Task: estimate the LDA result for Zr2Sn [I4/mcm].
Answer: cell volume 259.2 Å³, number of formula units Z 4 and volume per atom 21.60 Å³

Q: What does PET-MAD-S 1.6 (machine-learned potential) give for SnCuPF [P4/mmm]?
A: The unit cell volume is 69.57 Å³ and the number of formula units Z is 1.

Task: estimate the SevenNet-l3i5+D3(BJ) (machine-learned potential) result for TiGeO4 [Cmmm].
Answer: cell volume V (12 atoms) 120.6 Å³

Q: What does MACE-MPA-0 (machine-learned potential) give for BaZrO3 [I4/mcm]?
A: The volume of the conventional unit cell (Z = 4) is 308.2 Å³.